Calculated properties

Ca2TiTaO6 in C2/m by r²SCAN+U => sizes of spin moments (with spin-orbit coupling, Ti) 0.65 μB
HfZrO4 in Pc, La on Hf's site next to Si on Hf's site, an ordered alloy by r2SCAN => binding energy (positive if they attract) (La_Hf(-1) + Si_Hf(+1) → La_Hf–Si_Hf(0)) 0.83 eV